Compound & Space group & Case & Functional & Remark & Result \\
\hline
FrBiBr6 & R-3 & +2.25% biaxial strain in the (11-20) plane & mBEEF & - & E(ε) − E(0) 1.296 meV atom⁻¹; average of the two in-plane principal stresses (tension taken as positive) 0.321 GPa \\
Ga3Al2P2Sb3 & I-4m2 & +1.5% shear strain between [110] and [001] & SevenNet-0 (machine-learned potential) & - & E(ε) − E(0) 0.383 meV atom⁻¹; shear stress τ 0.319 GPa \\
bcc W & - & uniaxially strained by -1.5% along [111] & PET-OMat-S (machine-learned potential) & - & E(ε) − E(0) 4.245 meV atom⁻¹; tension-positive uniaxial stress -5.782 GPa \\
monoclinic ordered SnS₀.₄Te₀.₆ & Cm & ε_biax = +2% in the (001) plane & SevenNet-0 (machine-learned potential) & - & E(ε) − E(0) -1.418 meV atom⁻¹ \\
wurtzite CdO & - & [11-20] axis strained by +2%, remaining dimensions unchanged & PET-OMat-S (machine-learned potential) & - & E(ε) − E(0) 2.538 meV atom⁻¹; tension-positive uniaxial stress 2.383 GPa \\
CrB-type YGe & Cmcm & [100] axis strained by -3.6%, remaining dimensions unchanged & MS-B86bl & doubtful & E(ε) − E(0) 15.59 meV atom⁻¹ \\
D019 WCo₃ & P6₃/mmc & +2.4% equibiaxial strain in (0001), other strain components zero & PET-OMat-S (machine-learned potential) & - & E(ε) − E(0) 24.11 meV atom⁻¹; average of the two in-plane principal stresses (tension taken as positive) 13.50 GPa \\
orthorhombic Ba₂SrO₃ & Immm & uniaxially strained by -1.5% along [010] & r²SCAN & - & E(ε) − E(0) 1.719 meV atom⁻¹; tension-positive uniaxial stress -1.893 GPa \\
monoclinic SrPb₂O₂I₂ & C2/m & ε_biax = +1% in the (001) plane & rVV10 & - & E(ε) − E(0) 1.127 meV atom⁻¹; average of the two in-plane principal stresses (tension taken as positive) 0.596 GPa \\
RbPrS2 & R-3m & -0.75% biaxial strain in the (0001) plane & PET-OMat-S (machine-learned potential) & - & E(ε) − E(0) 0.919 meV atom⁻¹; average of the two in-plane principal stresses (tension taken as positive) -0.649 GPa \\
chalcopyrite MgSiAs2 & I-42d & +1.8% shear strain between [001] and [100] & PBEsol & - & E(ε) − E(0) 0.969 meV atom⁻¹; shear stress τ 0.741 GPa \\
La3Y3InGa2Ge3 & C2 & +1.5% biaxial strain in the (001) plane & PET-OMat-S (machine-learned potential) & - & E(ε) − E(0) 4.677 meV atom⁻¹; average of the two in-plane principal stresses (tension taken as positive) 1.818 GPa \\
tetragonal BaMgBiF & P4/nmm & +2% equibiaxial strain in (001), other strain components zero & r²SCAN & - & E(ε) − E(0) 6.506 meV atom⁻¹; average of the two in-plane principal stresses (tension taken as positive) 1.847 GPa \\
trigonal MgZn₂SeTe₂ & P3m1 & [0001] axis strained by +3.6%, remaining dimensions unchanged & PBEsol & - & E(ε) − E(0) 9.282 meV atom⁻¹; tension-positive uniaxial stress 3.045 GPa \\
SrRhNiBiSb & P4/nmm & +6.75% shear strain between [100] and [001] & r²SCAN & doubtful & E(ε) − E(0) 9.956 meV atom⁻¹ \\
monoclinic Ag₃Al₅ & Cm & ε_biax = +1% in the (001) plane & PET-MAD-S 1.6 (machine-learned potential) & - & E(ε) − E(0) 1.298 meV atom⁻¹; average of the two in-plane principal stresses (tension taken as positive) 1.283 GPa \\
tetragonal ordered Ga₀.₈Al₀.₂As & I-4 & ε_biax = +1% in the (001) plane & GFN1-xTB (tight binding) & - & E(ε) − E(0) 1.091 meV atom⁻¹; average of the two in-plane principal stresses (tension taken as positive) 0.743 GPa \\
monoclinic ordered Ge₀.₅Sn₀.₅S₀.₂₅Te₀.₆₂₅Se₀.₁₂₅ & P2/m & ε_biax = +1.5% in the (001) plane & PBEsol & - & E(ε) − E(0) 2.787 meV atom⁻¹; average of the two in-plane principal stresses (tension taken as positive) 1.196 GPa \\
BeO & F-43m & +1% biaxial strain in the (110) plane & PBEsol & - & E(ε) − E(0) 1.817 meV atom⁻¹; average of the two in-plane principal stresses (tension taken as positive) 5.068 GPa \\
B1 GaN & - & ε_biax = -0.75% in the (110) plane & N12 & - & E(ε) − E(0) 1.153 meV atom⁻¹; average of the two in-plane principal stresses (tension taken as positive) -3.729 GPa \\
beta-tungsten oxide (W₁₀O₂₉) & - & shear strain of +3.6% between the [001] and [010] directions & PET-OMat-S (machine-learned potential) & - & E(ε) − E(0) 3.779 meV atom⁻¹; shear stress τ 2.306 GPa \\
orthorhombic AuIn₂ & Pnma & ε_biax = -2% in the (010) plane & r²SCAN & doubtful & E(ε) − E(0) 4.982 meV atom⁻¹ \\
Al3Ga2Sb2As3 & Cm & +1% biaxial strain in the (001) plane, other dimensions held & PET-OMAD-S (machine-learned potential) & - & E(ε) − E(0) 2.140 meV atom⁻¹; average of the two in-plane principal stresses (tension taken as positive) 1.327 GPa \\
trigonal Pb₅CdS₅Se & P3m1 & uniaxially strained by -1% along [0001] & MACE-MPA-0 (machine-learned potential) & - & E(ε) − E(0) 0.341 meV atom⁻¹; tension-positive uniaxial stress -0.411 GPa \\
high tridymite (SiO₂) & - & shear strain of +0.75% between the [11-20] and [0001] directions & SevenNet-l3i5 (machine-learned potential) & - & E(ε) − E(0) 0.138 meV atom⁻¹; shear stress τ 0.340 GPa \\
TeSe2 & R-3m & +3% biaxial strain in the (0001) plane, other dimensions held & r²SCAN+D3(BJ) & - & E(ε) − E(0) 15.11 meV atom⁻¹; average of the two in-plane principal stresses (tension taken as positive) 2.756 GPa \\
cubic Cs2NaAlF6 & Fm-3m & -1% biaxial strain in the (001) plane & PBEsol & - & E(ε) − E(0) 0.469 meV atom⁻¹; average of the two in-plane principal stresses (tension taken as positive) -0.482 GPa \\
cubic Rb₃RhH₆ & Fm-3m & uniaxially strained by -0.8% along [110] & MACE-MPA-0 (machine-learned potential) & - & E(ε) − E(0) 0.102 meV atom⁻¹; tension-positive uniaxial stress -0.258 GPa \\
tetragonal Ta₇Mo & P4/mmm & ε_biax = +1% in the (001) plane & EAM (force field) & - & E(ε) − E(0) 2.559 meV atom⁻¹; average of the two in-plane principal stresses (tension taken as positive) 2.317 GPa \\
isoferroplatinum (FePt₃) & - & ε_biax = +1.6% in the (001) plane & MEAM (force field) & not the ground state & E(ε) − E(0) 4.673 meV atom⁻¹; average of the two in-plane principal stresses (tension taken as positive) 3.126 GPa \\
orthorhombic ordered Ga₀.₈Al₀.₂P₀.₈As₀.₂ & Imm2 & ε_biax = +1.6% in the (010) plane & BEEF-vdW & - & E(ε) − E(0) 5.126 meV atom⁻¹; average of the two in-plane principal stresses (tension taken as positive) 2.514 GPa \\
HfPt2S2Se4 & P3m1 & -2.4% biaxial strain in the (0001) plane & r²SCAN+D3(BJ) & - & E(ε) − E(0) 14.37 meV atom⁻¹; average of the two in-plane principal stresses (tension taken as positive) -4.427 GPa \\